KNa3Ca2Si2S8 in P2 was studied in HSE06 hybrid DFT, where its unit cell volume equals 366.7 Å³, its number of atoms in the cell equals 16 and its volume per atom equals 22.92 Å³. Within optB88-vdW, Li2CaMgCl6 in R3 is found to have a volume of the conventional unit cell (hexagonal axes) of 651.5 Å³, a number of formula units Z of 3 and a volume per atom of 21.72 Å³. CSi2 in P3m1 was studied in DFT (PBE), where its cell volume V equals 151.5 Å³ and its number of formula units Z equals 4. Within PET-OMAD-S (machine-learned potential), In3GaBNP4 in Cm is found to have a unit-cell volume of 376.6 Å³ and a number of formula units Z of 2. ZrPt5Sb in P4/mmm was studied in r2SCAN meta-GGA, where its unit cell volume (Z = 1) equals 124.0 Å³ and its volume per atom equals 17.72 Å³. Within r2SCAN meta-GGA, NiCu3 in Cmmm is found to have a unit cell volume (8 atoms) of 89.60 Å³ and a volume per atom of 11.20 Å³. 1T-SnS2 was studied in PBE+D3(BJ), where its unit cell volume (Z = 1) equals 67.70 Å³. Within r2SCAN+rVV10, Cu4HgSi2Te7 in C2 is found to have a unit cell volume of 748.7 Å³, a number of atoms in the cell of 28 and a volume per atom of 26.74 Å³. Within HSE06 hybrid DFT, CdS in R3m is found to have a cell volume V (hexagonal axes, Z = 9) of 458.9 Å³. Cu2CdGeSe2Te2 in P1 was studied in r2SCAN meta-GGA, where its unit cell volume (8 atoms) equals 206.4 Å³ and its volume per atom equals 25.80 Å³. Within rev-vdW-DF2, Zr4SiGeAs2Te4 in I-42m is found to have a cell volume of 523.3 Å³ and a number of formula units Z of 2. In2ZrF6 in P-3m1 was studied in r2SCAN meta-GGA, where its volume of the unit cell (Z = 1) equals 191.2 Å³ and its volume per atom equals 21.25 Å³. Within r2SCAN+rVV10, CdSnBiAs in Cc is found to have a unit cell volume of 516.5 Å³ and a number of atoms in the cell of 16. Ge in P42/mnm was studied in r2SCAN meta-GGA, where its volume of the conventional unit cell (12 atoms) equals 311.6 Å³. Within DFT-LDA, ferroelectric LiTaO3 in R3c is found to have a cell volume (hexagonal axes) of 304.7 Å³ and a number of formula units Z of 6. cubic BaSnO3 in Pm-3m was studied in HSE06 hybrid DFT, where its volume of the unit cell equals 70.01 Å³ and its number of atoms in the cell equals 5. Within r2SCAN meta-GGA, LaS2 in C2/m is found to have a cell volume V (12 atoms) of 313.1 Å³ and a volume per atom of 26.09 Å³. Nb2VCN2 in Amm2 was studied in HSE06 hybrid DFT, where its volume of the conventional unit cell (12 atoms) equals 121.6 Å³. Cu18Au6TlTe in Pmmm was studied in r2SCAN meta-GGA, where its cell volume V equals 754.5 Å³ and its number of atoms in the cell equals 52. C16 Zr2Fe was studied in r2SCAN meta-GGA, where its volume of the conventional unit cell (Z = 4) equals 228.1 Å³ and its volume per atom equals 19.01 Å³. Pb5S4Te in P3m1 was studied in MACE-MPA-0 (machine-learned potential), where its conventional cell volume equals 725.7 Å³ and its number of atoms in the cell equals 20. HfNi5 in F-43m was studied in r2SCAN meta-GGA, where its conventional cell volume equals 289.9 Å³ and its number of atoms in the cell equals 24. Within r2SCAN meta-GGA, NaGa3(N3)N3 in Pmn21 is found to have a unit cell volume (20 atoms) of 239.8 Å³. Ta3NbV2C6 in P4mm was studied in OFR2, where its unit cell volume equals 125.9 Å³ and its number of formula units Z equals 1.